compound; symmetry; system; functional; remark; result; lab value
B1 calcium polonide; -; n-type conduction; HSE06 + spin-orbit coupling; -; "Seebeck coefficient at 600 K (doping 1e+18 per cm³) -566 μV/K; Seebeck coefficient at 600 K (doping 1e+19 per cm³) -369 μV/K; Seebeck coefficient at 600 K (doping 1e+20 per cm³) -182 μV/K; Seebeck coefficient at 600 K (doping 1e+21 per cm³) -56 μV/K"; -
BaSr4O5; No. 166; -; diffusion Monte Carlo on cohesion (with LDA's fixed nodes, against r2SCAN+rVV10); -; correction by diffusion Monte Carlo to the cohesive energy -0.29 eV per atom; -
Mn5As4; No. 36; -; DFT (r2SCAN); -; "mean Bader charge (Mn) 0.86 e; mean Bader charge (As) -1.08 e"; -
YBiSe; No. 129; (100) face, 4.2 Å film; DFT (PBEsol); -; surface electron affinity 4.0 eV; -
SrLaCuS3; No. 62; -; DFT (r2SCAN); -; "electron density of states mass 1.4 m_e; effective density of conduction states at 300 K 4e+19 per cm³; distance to the next conduction band 0.17 eV; hole mass 1.1 m_e; hole density of states mass 1.0 m_e; effective density of valence states at 300 K 2.6e+19 per cm³"; -
Hf3CoNi2; No. 123; -; DFT (r2SCAN); -; states at the Fermi level 0.62 per eV per atom; -
MnGeF4; No. 15; -; hybrid DFT (HSE06); -; calculated least direct gap 4.57 eV; -
Bi2TeBr; R-3m; -; r2SCAN+rVV10; -; volume 35 Å³ per atom; -
Ba2YZrO6; Fm-3m; -; DFT (r2SCAN); -; "absorption of a small sphere in water (400 to 700 nm) 0.81 μm²/μm³; absorption of a small sphere in water (700 to 1350 nm) 3.7 μm²/μm³"; -
Na2PdO2; No. 71; sodium-on-palladium antisite (Na_Pd); r2SCAN with HSE06 band edges; -; "unpaired electrons (charge 0) 1; unpaired electrons (charge -1) 0.00"; -
Zr3Nb3Au2; R32; -; DFT (LDA); -; density of states within about 0.4 eV of the Fermi level 0.807 states/eV per atom; -
SrPdIn4; No. 63; -; DFT (r2SCAN); -; "rms displacement at 298 K (Sr, a) 0.102 Å; rms displacement at 298 K (Sr, b) 0.098 Å; rms displacement at 298 K (Sr, c) 0.117 Å; rms displacement at 298 K (Pd, a) 0.096 Å; rms displacement at 298 K (Pd, b) 0.099 Å; rms displacement at 298 K (Pd, c) 0.102 Å"; -
Sr2AgAuBi2; P-6m2; -; hybrid DFT (HSE06); -; calculated band gap with spin-orbit coupling 0.00 eV; -
SrMgTiPt2; I-4m2; -; r2SCAN+rVV10; doubtful: it includes the strain energy of another functional's geometry; energy of formation -0.8 eV per atom; -
Ca0.892Mg0.108O; No. 225; random solid solution; hybrid DFT (HSE06); -; calculated band gap 5.5 eV; -
Ag2Au8Ge; P4/mmm; -; DFT (r2SCAN); -; bulk modulus 126 GPa; -
Sc2IrIn8; No. 123; -; DFT (r2SCAN); -; "mean Bader charge (Sc) 1.39 e; mean Bader charge (Ir) -1.36 e; mean Bader charge (In) -0.18 e"; -
Ti2Ge; P-62m; -; DFT (r2SCAN); -; "plasma energy (a) 1.6 eV; plasma energy (c) 4.0 eV"; -
Na2MnBr6; No. 14; -; hybrid DFT (HSE06); -; calculated band gap 1.1 eV; -
YRh3; No. 194; -; DFT (r2SCAN); -; energy of formation -0.6 eV per atom; -
Ba4PbTi3O12; No. 229; -; DFT (r2SCAN); -; "field gradient's asymmetry (Ti) 0.00; quadrupole coupling size (Ti) 16.6 MHz; highest NQR line (Ti) 3.57 MHz"; -
CaIn2Te4; No. 97; -; r2SCAN+rVV10; -; "nearest neighbours (In–Te) 2.81 Å; nearest neighbours (Ca–Te) 3.46 Å"; -
IGZO (InGaZnO4); No. 10; tungsten-on-indium substitution adjacent to a hafnium-on-indium substitution (W_In–Hf_In), an ordered alloy; hybrid DFT (HSE06); Hf_In–W_In(+4) may not be converged; net spin moment (charge +4) 0 μB; -
WTiC2; Amm2; -; hybrid DFT (HSE06); -; calculated band gap 0.0 eV; -
AgCuIn2Te4; No. 82; (101) face, Cu termination above Te and Ag, from the bulk band edges; r2SCAN+rVV10; -; surface electron affinity 4.5 eV; -
Ta4Ni; No. 69; -; DFT (r2SCAN); -; volume 17 Å³ per atom; -
B2 NiAl; Pm-3m; -; DFT (r2SCAN); -; "lattice constant a 2.861 Å; density 6.072 g/cm³; mean distance to the nearest neighbour 2.478 Å; mean distance from Ni to its 8 nearest neighbours 2.478 Å"; a = 2.89 Å (β, CsCl type, 298 K), density 5.86 g/cm³
Tb3Tl5; Cmcm; -; DFT (r2SCAN); -; "elastic constant (C11) 95.5 GPa; elastic constant (C12) 54.1 GPa; elastic constant (C13) 43.8 GPa; elastic constant (C22) 94.0 GPa; elastic constant (C23) 36.5 GPa; elastic constant (C33) 99.1 GPa"; -
Sc5PtAu2; No. 55; -; DFT (r2SCAN); -; "plasma frequency 2.17 eV; rms Fermi velocity 2.19 ×10⁵ m/s; resistivity times mean free path 24.9 ×10⁻¹⁶ Ω m²; lowest plasma frequency 1.33 eV; highest plasma frequency 2.73 eV; resistivity times mean free path along best axis 17.5 ×10⁻¹⁶ Ω m²"; -
Ag2BaS2(0001) (P-3m1) deposited on GeSb2Te4(0001) (R-3m); -; -; r2SCAN+rVV10 with HSE06 band edges; -; "valence offset (film less substrate) -0.480 eV; conduction offset (film less substrate) 1.28 eV"; -
Al0.1875Ga0.8125P/AlP heterojunction on In0.1875Ga0.8125P(001); -; -; HSE06 + spin-orbit coupling; -; "electron barrier from the first layer into the second -0.425 eV; hole barrier from the first layer into the second 0.515 eV; calculated first layer's gap 2.054 eV; calculated second layer's gap 2.144 eV"; -
Y8P3NS3; R-3m; -; DFT (r2SCAN); -; "wavelength (dip in reflectance) 540 nm; reflectance (dip in reflectance) 16 %"; -